DFT results

K2Li4S3 in I4/mmm; r2SCAN+rVV10; unit cell volume 344.5 Å³; number of formula units Z 2; volume per atom 19.14 Å³
wurtzite cadmium(II) sulfide; PBEsol; cell volume 99.27 Å³; number of formula units Z 2; volume per atom 24.82 Å³
CuYMgAs2 in P3m1, no. 156; vdW-DF2; unit cell volume 111.9 Å³; number of formula units Z 1
CuSnSi2O6 in C2/c, no. 15; SevenNet-0 (machine-learned potential); conventional cell volume 529.7 Å³; number of formula units Z 4
Cu2V in P6/mmm, no. 191; SevenNet-0 (machine-learned potential); cell volume V (Z = 1) 36.67 Å³; volume per atom 12.22 Å³
ScGa5N6 in P3m1, no. 156; PBE; cell volume V 146.8 Å³; number of formula units Z 1
Bi2YO4Cl in P4/mmm, no. 123; revTPSS; cell volume V 132.8 Å³; number of atoms in the cell 8
TiPtRuNb in P4mm, no. 99; PBEsol; conventional cell volume 60.96 Å³; number of atoms in the cell 4